Calculations on Sr₂Bi₂S₅ in No. 62 with DFT-r2SCAN yield a conventional cell volume of 967.3 Å³ and a number of atoms in the cell of 36.

With DFT-PBE, we obtain for NaSb in No. 14 a conventional cell volume (16 atoms) of 487.5 Å³.

Calculations on Sr₂HfNiO₆ in No. 123 with PET-OMat-S (machine-learned potential) yield a conventional cell volume (Z = 1) of 130.5 Å³.

With MEAM (force field), we obtain for FeCoNi in No. 107 a conventional cell volume (Z = 2) of 68.04 Å³ and a volume per atom of 11.34 Å³.

With EAM (force field), we obtain for Cu (copper) in No. 225 a conventional cell volume of 47.24 Å³, a number of atoms in the cell of 4 and a volume per atom of 11.81 Å³.

Calculations on ordered Na₁.₅Rb₀.₅AgBi in No. 6 with DFT-PBEsol yield a conventional cell volume of 239.7 Å³, a number of atoms in the cell of 8 and a volume per atom of 29.96 Å³.

With r2SCAN+rVV10, we obtain for C₁₅H₁₄BrCuN₃O₂ in No. 2 a conventional cell volume of 758.2 Å³ and a number of formula units Z of 2.

With DFT-r2SCAN, we obtain for NbVO₅ in No. 2 a conventional cell volume of 181.6 Å³ and a number of formula units Z of 2.

With SG4, we obtain for BeZn₄S₂Se₃ in No. 160 a conventional cell volume (hexagonal axes, Z = 3) of 601.5 Å³.

Calculations on BiAlO₃ in No. 99 with DFT-r2SCAN yield a conventional cell volume of 59.00 Å³ and a number of atoms in the cell of 5.

With DFT-r2SCAN, we obtain for FePtAuCu in No. 119 a conventional cell volume (Z = 2) of 114.0 Å³.

With DFT-HSE06, we obtain for Cu₃TaTe₄ (copper tantalum telluride) in No. 215 a conventional cell volume of 218.7 Å³, a number of atoms in the cell of 8 and a volume per atom of 27.34 Å³.

With rVV10, we obtain for TiSTe in No. 156 a conventional cell volume of 71.70 Å³ and a number of atoms in the cell of 3.

Calculations on ordered Mg₀.₂Hg₀.₈O in No. 87 with optPBE-vdW yield a conventional cell volume (20 atoms) of 291.3 Å³.

With DFT-PBEsol, we obtain for Hf₂ZrNbO₈ in No. 38 a conventional cell volume (24 atoms) of 258.1 Å³.

Calculations on Ca2MgNBi in P4/mmm with DFT-r2SCAN yield a conventional cell volume of 106.2 Å³ and a number of atoms in the cell of 5.

With DFT-PBEsol, we obtain for CoTiAl in I4mm a conventional cell volume (6 atoms) of 79.50 Å³.

With AM05, we obtain for ordered Mg₀.₅Cd₀.₂₅Zn₀.₂₅Se₀.₅S₀.₅ in No. 38 a conventional cell volume (16 atoms) of 386.4 Å³.

Calculations on Zr₃Ge₃N₈ in No. 146 with PET-OMat-S (machine-learned potential) yield a conventional cell volume (hexagonal axes) of 557.2 Å³ and a number of atoms in the cell of 42.

Calculations on RbAuO in No. 139 with DFT-PBEsol yield a conventional cell volume of 565.5 Å³, a number of formula units Z of 8 and a volume per atom of 23.56 Å³.

With r2SCAN+rVV10, we obtain for Cs3Lu2Mg2Cl13 in C2 a conventional cell volume of 1168 Å³ and a number of atoms in the cell of 40.

Calculations on Pt₆InAl in No. 123 with HSE12s yield a conventional cell volume of 122.0 Å³ and a number of formula units Z of 1.

Calculations on SrFe₂Al₉ in No. 191 with DFT-PBE yield a conventional cell volume (12 atoms) of 214.0 Å³ and a volume per atom of 17.83 Å³.

With PET-OMat-S (machine-learned potential), we obtain for wurtzite mercury selenide in No. 186 a conventional cell volume of 123.5 Å³, a number of atoms in the cell of 4 and a volume per atom of 30.87 Å³.

With PBE+D3(BJ), we obtain for 1T-SnSSe a conventional cell volume (Z = 1) of 72.11 Å³.

With EAM (force field), we obtain for Pt₂Co₅Cu in No. 65 a conventional cell volume (16 atoms) of 189.9 Å³ and a volume per atom of 11.87 Å³.

With DFT-r2SCAN, we obtain for Ba₃InP₃ in No. 64 a conventional cell volume (Z = 8) of 1824 Å³.

With DFT-r2SCAN, we obtain for ScAl₂Ga₆ in No. 191 a conventional cell volume (9 atoms) of 154.7 Å³ and a volume per atom of 17.19 Å³.

With DFT-HSE06, we obtain for TlLaSe₂ in No. 164 a conventional cell volume (Z = 1) of 131.6 Å³.

Calculations on LuLi₄Ag in No. 191 with PET-OMAD-S (machine-learned potential) yield a conventional cell volume (6 atoms) of 113.6 Å³ and a volume per atom of 18.93 Å³.

With DFT-PBEsol, we obtain for InGaAlBSb₄ in No. 16 a conventional cell volume (Z = 1) of 216.5 Å³.

With PET-OMat-S (machine-learned potential), we obtain for Sr₂PbTiO₆ in No. 99 a conventional cell volume of 152.3 Å³ and a number of formula units Z of 1.